First-principles data

At the r2SCAN level, Zn2In in Fd-3m shows a mean net atomic charge of Zn from Bader analysis of -0.06 e and a mean net atomic charge of In from Bader analysis of 0.13 e.